DFT results

compound & space group & case & method & E$_{form}$ [eV] \\
\hline
Ti$_{3}$GaC & Pm$\bar{3}$m & neutral C-site vacancy, 40-atom cell, from the pure elements & DFT-r2SCAN & 2.50 \\
Ag2ZnSiO4 & Pc & neutral O vacancy, O-rich & r2SCAN+rVV10 & 3.72 \\